First-principles data

Task: estimate the r2SCAN result for La8CoAu2 in C2/m.
Answer: formation energy from the elements -0.3 eV/atom